DFT results

| Formula | Symmetry | Case | Method | Energy of cleavage [J m⁻²] |
|---|---|---|---|---|
| Se4 Sn1 Zr1 | Pmn2_1 | freestanding sheet, 2 layers thick | rVV10 | 0.4 |